Computed values

Q: What does PBEsol give for InGa<sub>2</sub>Sb<sub>3</sub>N<sub>6</sub> (Amm2, #38)?
A: The cell volume V is 361.8 Å³ and the number of formula units Z is 2.

Q: What does r2SCAN give for Ag<sub>10</sub>CdSb (C2/m, #12)?
A: The unit cell volume is 881.3 Å³ and the number of atoms in the cell is 48.

Task: estimate the r2SCAN result for HgZrV2O8 (I-4).
Answer: cell volume (Z = 2) 272.2 Å³

Task: estimate the SevenNet-0 (machine-learned potential) result for Hf<sub>5</sub>CN<sub>4</sub> (R-3m, #166).
Answer: unit cell volume (hexagonal axes) 355.6 Å³ and number of formula units Z 3

Q: What does PBE give for CeMgCo4 (F-43m)?
A: The unit cell volume is 347.8 Å³, the number of atoms in the cell is 24 and the volume per atom is 14.49 Å³.

Task: estimate the r2SCAN result for Cd3BiNAs2 (P-6m2).
Answer: unit-cell volume 185.5 Å³, number of formula units Z 1 and volume per atom 26.50 Å³

Q: What does PBEsol give for titanium monoboride (TiB) (Pnma, #62)?
A: The cell volume V is 83.12 Å³ and the number of formula units Z is 4.

Task: estimate the SevenNet-l3i5 (machine-learned potential) result for La<sub>2</sub>ScAlO<sub>6</sub> (P4/mmm, #123).
Answer: cell volume V (Z = 1) 123.0 Å³

Q: What does HSE06 give for Ba<sub>2</sub>Sn (Pnma, #62)?
A: The unit cell volume is 533.6 Å³ and the number of formula units Z is 4.

Q: What does PET-OMat-S (machine-learned potential) give for Ru2Ni (Cmcm)?
A: The cell volume V (Z = 4) is 153.6 Å³.

Q: What does r2SCAN give for TiAuGeSi (P4/nmm, #129)?
A: The unit-cell volume is 129.5 Å³ and the number of atoms in the cell is 8.

Q: What does r2SCAN give for ScGa<sub>2</sub>Sn (P4/mmm, #123)?
A: The volume of the unit cell (4 atoms) is 77.84 Å³.

Task: estimate the rev-vdW-DF2 result for Ti<sub>2</sub>MnPt<sub>2</sub>CuSn<sub>2</sub> (P-4m2, #115).
Answer: volume of the conventional unit cell (Z = 1) 127.1 Å³

Task: estimate the r²SCAN+D4 result for AuCu3-type YPt<sub>3</sub>.
Answer: volume of the conventional unit cell 68.12 Å³ and number of formula units Z 1

Q: What does r2SCAN give for Zr19C16As4 (C2/m)?
A: The cell volume V is 1119 Å³ and the number of atoms in the cell is 78.

Q: What does r²SCAN+rVV10 give for barium dichloride (BaCl<sub>2</sub>) (P-62m, #189)?
A: The volume of the unit cell is 259.0 Å³ and the number of atoms in the cell is 9.

Task: estimate the PBEsol result for TiMo (Pm-3m, #221).
Answer: cell volume (2 atoms) 30.55 Å³

Q: What does PBEsol give for NaAlSi (P4/nmm, #129)?
A: The cell volume V is 123.0 Å³, the number of formula units Z is 2 and the volume per atom is 20.51 Å³.

Task: estimate the LDA result for TiTaSi<sub>4</sub> (F222, #22).
Answer: unit-cell volume 330.6 Å³ and number of formula units Z 4

Q: What does HSE06 give for NiBiSe (Pmn2<sub>1</sub>, #31)?
A: The volume of the conventional unit cell (Z = 2) is 122.6 Å³.

Q: What does MACE-MPA-0 (machine-learned potential) give for L12 Cu<sub>3</sub>Au?
A: The unit-cell volume is 54.39 Å³ and the number of atoms in the cell is 4.

Q: What does OFR2 give for Al2B5N4P3 (Imm2)?
A: The cell volume (28 atoms) is 270.8 Å³.

Q: What does r2SCAN give for Nd<sub>2</sub>Pd<sub>2</sub>O<sub>7</sub> (Fd-3m, #227)?
A: The volume of the unit cell (88 atoms) is 1122 Å³.

Q: What does PBEsol give for Sr<sub>4</sub>Pt<sub>2</sub>AuZn (P-6m2, #187)?
A: The cell volume is 265.2 Å³ and the number of formula units Z is 1.